Simulation summary

## Hg2SnGeBi3P (space group P1)
r2SCAN results
density: 7.987 g/cm³
mean distance to the nearest neighbour: 2.597 Å
lattice constant a: 6.411 Å
lattice constant b: 6.604 Å
lattice constant c: 7.537 Å
mean distance from the Bi site to its 4 nearest neighbours: 2.958 Å

## Zn2Al3 (space group P-3m1)
r2SCAN results
density: 4.074 g/cm³
mean distance to the nearest neighbour: 2.578 Å
lattice constant a: 4.158 Å
lattice constant c: 5.761 Å
mean distance from the Zn site to its 8 nearest neighbours: 2.675 Å

## V2Re (space group I4/mmm)
r2SCAN results
density: 11.77 g/cm³
energy above competing phases: -10 meV/atom
cohesive energy: 6.02 eV/atom
states at Fermi level: 0.44 per eV per atom

## Sc3Zr2C2N2 (space group R-3m), spin-paired calculation
r2SCAN results
density: 4.89 g/cm³
cohesive energy: 6.69 eV/atom
states at Fermi level: 0.254 per eV per atom

## Sr2Rh2Ir (space group Immm)
r2SCAN results
density: 8.50 g/cm³

## Sc3InS (space group Pnma)
r2SCAN results
density: 4.40 g/cm³

## Ta2Nb10SnC4P7 (space group P-6m2)
r2SCAN results
density: 7.84 g/cm³
energy above competing phases: 24 meV/atom
cohesive energy: 6.63 eV/atom
states at Fermi level: 0.31 per eV per atom

## BiNbO2(SeO3)2 (space group Aem2)
r2SCAN+rVV10 results
density: 5.92 g/cm³
energy above competing phases: 8 meV/atom
cohesive energy: 4.72 eV/atom

## Sc6WN8 (space group R3m)
r2SCAN results
density: 5.28 g/cm³
cohesive energy: 6.50 eV/atom

## Ge3S5 (space group Cmcm)
r2SCAN+rVV10 results
density: 3.12 g/cm³
energy above competing phases: 40 meV/atom
cohesive energy: 3.78 eV/atom

## LaYMo2N6 (space group P2_1/m)
r2SCAN results
density: 5.40 g/cm³
energy above competing phases: 10 meV/atom
cohesive energy: 5.90 eV/atom

## La7C2Bi3 (space group Cmmm)
r2SCAN+rVV10 results
remark: elastically unstable
density: 7.77 g/cm³

## amorphous As21Ge36S16Te27
r2SCAN+rVV10 results
remark: a learned potential made the glass
density: 4.845 g/cm³
Young's modulus: 30.828 GPa
mean coordination: 2.940
mean bond length: 2.516 Å
formation energy: -0.003 eV/atom

## Pb9TiO11 (space group P4)
r2SCAN+rVV10 results
density: 9.11 g/cm³
energy above competing phases: 64 meV/atom
cohesive energy: 4.58 eV/atom

## Li2Ca3Zn2P4 (space group P-3m1)
r2SCAN+rVV10 results
density: 3.10 g/cm³
energy above competing phases: 28 meV/atom
cohesive energy: 3.51 eV/atom

## Ba2Nb2O7 (space group C2/m), at 16 GPa
r2SCAN results
density: 6.297 g/cm³
mean distance to the nearest neighbour: 1.959 Å
shortest distance from O to its first shell of neighbours: 1.814 Å
longest distance from O to its first shell of neighbours: 2.017 Å
change in volume: -32.77 %